Simulation summary

formula; symmetry; case; functional; lowest optical-branch frequency at the BZ center (negative for an imaginary mode) [cm-1]
ScRbTe2; R-3m, rhombohedral; -; PET-OMat-S (machine-learned potential); 62.21
Sn4SiGe3; Cm; +0.5% uniaxial strain along [001]; r2SCAN meta-GGA; 41.54